DFT results

| compound | symmetry | theory | result |
|---|---|---|---|
| ordered TiGe0.5Si0.5 | P21/m, #11 | r²SCAN | ε_2^inter(0.5 eV) 77; ε_2^inter(0.75 eV) 49; ε_2^inter(1 eV) 35; ε_2^inter(1.25 eV) 31; ε_2^inter(1.5 eV) 25; ε_2^inter(2 eV) 18 |
| D023 hafnium trialuminide | - | r²SCAN | ε_2^inter(0.5 eV) 19; ε_2^inter(0.75 eV) 20; ε_2^inter(1 eV) 29; ε_2^inter(1.25 eV) 30; ε_2^inter(1.5 eV) 30; ε_2^inter(2 eV) 32 |
| Na3Ag2Sn4 | C2/m | r²SCAN | ε_2^inter(3 eV) 18; ε_2^inter(5 eV) 4.1 |
| platinum zinc silicide (Pt2ZnSi2) | C2/m, #12 | r²SCAN | ε_2^inter(0.5 eV) 8.9; ε_2^inter(0.75 eV) 9.6; ε_2^inter(1 eV) 13; ε_2^inter(1.25 eV) 12; ε_2^inter(1.5 eV) 12; ε_2^inter(2 eV) 20 |